Calculated properties

- Ge(N2H6)F6·H2O (space group Pnma): r2SCAN+rVV10 shifted to the HSE06 gap energy at which direct absorption first reaches 1 per micrometre 8.58 eV, calculated absorption onset energy minus bandgap 0.42 eV, energy at which direct absorption first reaches 10 per micrometre 9.20 eV, α_direct at λ = 589 nm 0.00 per μm, limiting efficiency of a 0.5-micrometre-thick solar cell based on the direct absorption spectrum 0.0 %
- Rb2UO2F4 (space group C2/m, No. 12): r2SCAN shifted to the HSE06 gap + SOC energy at which direct absorption first reaches 1 per micrometre 5.95 eV, calculated absorption onset energy minus bandgap 1.23 eV, energy at which direct absorption first reaches 10 per micrometre 6.42 eV, α_direct at λ = 589 nm 0.00 per μm, limiting efficiency of a 0.5-micrometre-thick solar cell based on the direct absorption spectrum 0.0 %
- BaAg2Ta2O7 (space group I4/mmm): r2SCAN shifted to the HSE06 gap energy at which direct absorption first reaches 1 per micrometre 3.10 eV, calculated absorption onset energy minus bandgap 0.34 eV, energy at which direct absorption first reaches 10 per micrometre 4.98 eV, α_direct at λ = 589 nm 0.00 per μm, limiting efficiency of a 0.5-micrometre-thick solar cell based on the direct absorption spectrum 3.5 %
- KCuFe(PO4)2 (space group P21/c): r2SCAN+U shifted to the HSE06 gap energy at which direct absorption first reaches 1 per micrometre 3.86 eV, calculated absorption onset energy minus bandgap 0.01 eV, energy at which direct absorption first reaches 10 per micrometre 4.15 eV, α_direct at λ = 589 nm 0.00 per μm, limiting efficiency of a 0.5-micrometre-thick solar cell based on the direct absorption spectrum 0.1 %
- RaCN2 (space group R-3m, No. 166): r2SCAN shifted to the HSE06 gap energy at which direct absorption first reaches 1 per micrometre 4.71 eV, calculated absorption onset energy minus bandgap 1.12 eV, energy at which direct absorption first reaches 10 per micrometre 5.42 eV, α_direct at λ = 589 nm 0.00 per μm, limiting efficiency of a 0.5-micrometre-thick solar cell based on the direct absorption spectrum 0.0 %
- CeHf3O8 (space group P1, No. 1): r2SCAN shifted to the HSE06 gap energy at which direct absorption first reaches 1 per micrometre 3.73 eV, calculated absorption onset energy minus bandgap 0.06 eV, energy at which direct absorption first reaches 10 per micrometre 3.98 eV, α_direct at λ = 589 nm 0.00 per μm, limiting efficiency of a 0.5-micrometre-thick solar cell based on the direct absorption spectrum 0.4 %
- Li4GdBiO6 (space group C2, No. 5): r2SCAN shifted to the HSE06 gap energy at which direct absorption first reaches 1 per micrometre 3.51 eV, calculated absorption onset energy minus bandgap 0.24 eV, energy at which direct absorption first reaches 10 per micrometre 4.06 eV, α_direct at λ = 589 nm 0.00 per μm, limiting efficiency of a 0.5-micrometre-thick solar cell based on the direct absorption spectrum 1.2 %
- C23H16O (space group P-1, No. 2): r2SCAN+rVV10 shifted to the HSE06 gap energy at which direct absorption first reaches 1 per micrometre 3.27 eV, calculated absorption onset energy minus bandgap 0.02 eV, energy at which direct absorption first reaches 10 per micrometre 3.85 eV, α_direct at λ = 589 nm 0.00 per μm, limiting efficiency of a 0.5-micrometre-thick solar cell based on the direct absorption spectrum 2.1 %
- CeGdO2I2 (space group P4mm, No. 99): r2SCAN+rVV10 shifted to the HSE06 gap energy at which direct absorption first reaches 1 per micrometre 4.15 eV, calculated absorption onset energy minus bandgap 0.55 eV, energy at which direct absorption first reaches 10 per micrometre 6.47 eV, α_direct at λ = 589 nm 0.00 per μm, limiting efficiency of a 0.5-micrometre-thick solar cell based on the direct absorption spectrum 0.1 %
- Na3TbHo2S6 (space group C2/m, No. 12): r2SCAN shifted to the HSE06 gap (remark: 4f levels left out) energy at which direct absorption first reaches 1 per micrometre 4.03 eV, calculated absorption onset energy minus bandgap 0.82 eV, energy at which direct absorption first reaches 10 per micrometre 4.09 eV, α_direct at λ = 589 nm 0.00 per μm, limiting efficiency of a 0.5-micrometre-thick solar cell based on the direct absorption spectrum 0.0 %
- Bi4Al7CrO18 (space group P2): r2SCAN+U shifted to the HSE06 gap energy at which direct absorption first reaches 1 per micrometre 4.59 eV, calculated absorption onset energy minus bandgap 0.98 eV, energy at which direct absorption first reaches 10 per micrometre 5.50 eV, α_direct at λ = 589 nm 0.00 per μm, limiting efficiency of a 0.5-micrometre-thick solar cell based on the direct absorption spectrum 0.1 %
- YbFe(PO4)2 (space group C2/m, No. 12): r2SCAN+U shifted to the HSE06 gap energy at which direct absorption first reaches 1 per micrometre 3.81 eV, calculated absorption onset energy minus bandgap 0.12 eV, energy at which direct absorption first reaches 10 per micrometre 4.07 eV, α_direct at λ = 589 nm 0.00 per μm, limiting efficiency of a 0.5-micrometre-thick solar cell based on the direct absorption spectrum 0.3 %
- CaMnMo2O8 (space group I-4m2, No. 119): r2SCAN+U shifted to the HSE06 gap energy at which direct absorption first reaches 1 per micrometre 4.98 eV, calculated absorption onset energy minus bandgap 0.40 eV, energy at which direct absorption first reaches 10 per micrometre 5.37 eV, α_direct at λ = 589 nm 0.00 per μm, limiting efficiency of a 0.5-micrometre-thick solar cell based on the direct absorption spectrum 0.0 %
- Ba2PaBr8 (space group C2/m, No. 12): r2SCAN+rVV10 shifted to the HSE06 gap energy at which direct absorption first reaches 1 per micrometre 4.49 eV, calculated absorption onset energy minus bandgap 1.31 eV, energy at which direct absorption first reaches 10 per micrometre 5.78 eV, α_direct at λ = 589 nm 0.00 per μm, limiting efficiency of a 0.5-micrometre-thick solar cell based on the direct absorption spectrum 0.1 %
- K2Ag2BaCl6 (space group C2/m): r2SCAN+rVV10 shifted to the HSE06 gap energy at which direct absorption first reaches 1 per micrometre 4.79 eV, calculated absorption onset energy minus bandgap 0.35 eV, energy at which direct absorption first reaches 10 per micrometre 5.61 eV, α_direct at λ = 589 nm 0.00 per μm, limiting efficiency of a 0.5-micrometre-thick solar cell based on the direct absorption spectrum 0.0 %
- RbLiMnBr4 (space group P21/m): r2SCAN+U+rVV10 shifted to the HSE06 gap energy at which direct absorption first reaches 1 per micrometre 4.83 eV, calculated absorption onset energy minus bandgap 0.12 eV, energy at which direct absorption first reaches 10 per micrometre 5.46 eV, α_direct at λ = 589 nm 0.00 per μm, limiting efficiency of a 0.5-micrometre-thick solar cell based on the direct absorption spectrum 0.0 %